First-principles data

DFT (r2SCAN) run on Sr2Cu2MnO2Se2 in I4/mmm, no. 139 finished: magnetic moment = 0.00 μB per formula unit
DFT (PBEsol) run on Fe2Co2NiPt3 in I4mm, no. 107 (remark: another spin order may be lower) finished: magnetic moment per formula unit = 10.34 μB
DFT (r2SCAN) run on Nb16V15O76(SeO4) in Cm, no. 8 finished: net moment = 0.00 μB/formula unit
PBE+U run on PbNiO3 in Pnma, no. 62 finished: magnetic moment = 0.00 μB per formula unit
r2SCAN+rVV10 run on La4AuI5 in C2/m, no. 12 finished: magnetic moment per formula unit = 0.00 μB
DFT (r2SCAN) run on VO in P-62m, no. 189 finished: net moment per formula unit = 0.00 μB
hybrid DFT (HSE06) run on Cr2SiO4 in Fddd, no. 70 finished: net moment per formula unit = 0.00 μB
r2SCAN+U+rVV10 run on Cs2CdCrCl6 in I4/mmm finished: magnetic moment = 4.0 μB/formula unit
DFT (r2SCAN) run on HgPdRh2O6 in Cmmm, no. 65 finished: total magnetic moment = 1.26 μB per formula unit
r2SCAN+rVV10 run on CsCuCdSe2 in I-4m2, no. 119 finished: net magnetic moment = 0.00 μB per formula unit
DFT (r2SCAN) run on TiW2Co9 in R-3m, no. 166 finished: net moment = 4.72 μB/formula unit
r2SCAN+rVV10 run on RhRuBr6 in P-31m finished: magnetic moment per formula unit = 0.00 μB
DFT (r2SCAN) run on Li2MgAg in Fm-3m finished: magnetic moment = 0.00 μB/formula unit
DFT (PBE) run on Ru5Co in P-6m2 (remark: other calculations of this phase find no net moment) finished: net moment = 1.16 μB/formula unit
hybrid DFT (HSE06) run on GdY5Ag4Al2 in I4/mmm, no. 139 (remark: another spin order may be lower) finished: total magnetic moment per formula unit = 7.24 μB
DFT (LDA) run on Cr2NbVO8 in Pmmm (remark: another spin order may be lower) finished: net magnetisation = 5.87 μB per formula unit
DFT (r2SCAN) run on Ag2HgGeTe2S2 in P1 finished: net magnetic moment = 0.00 μB per formula unit
DFT (r2SCAN) run on TiMo2Sn in P4/nmm finished: total magnetic moment = 0.00 μB per formula unit
r2SCAN+rVV10 run on Ba2AgCoS4 in P21/m, no. 11 finished: total magnetic moment per formula unit = 0.00 μB
r2SCAN+rVV10 run on In3GaTe4 in R3m, no. 160 finished: magnetic moment per formula unit = 0.00 μB
DFT (r2SCAN) run on ThSc3Ru4 in R-3m, no. 166 finished: net magnetisation = 0.00 μB per formula unit
revTPSS run on TaCrN2 in P4/mmm, no. 123 (remark: another spin order may be lower) finished: magnetic moment = 2.42 μB/formula unit
DFT (r2SCAN) run on Ga3VO7 in R3m finished: magnetic moment = 0.00 μB/formula unit
r2SCAN+rVV10 run on CdIn35Bi35O in Pm, no. 6 finished: total magnetic moment = 0.00 μB/formula unit